Computed values

r²SCAN predicts that CaRh2B2 (space group Fddd) has a percent change in lattice parameter a per 1% change in volume of 0.40, an axial strain εb (%) at a volume strain of 1% of 0.29 and a percentage change in lattice constant c for a volume change of 1% of 0.31.